Simulation summary

formula; symmetry; method; volume of the unit cell (hexagonal axes) [Å³]; number of atoms in the cell
ordered Mg₀.₅Zn₀.₅O; R3m, #160; PET-OMat-S (machine-learned potential); 147.7; 12